Computed values

[r2SCAN+rVV10] Mg₂RhAgSb₂ [P4̄2m]: ρ_calc = 6.77 g/cc, signed distance to the hull of all other phases (positive above) = 81 meV atom⁻¹, E_coh per atom = 3.41 eV per atom, density of states at the Fermi level = 0.48 per eV per atom
[r2SCAN meta-GGA] RaSr2MgSi2O8 [P-3m1]: computed band gap = 5.53 eV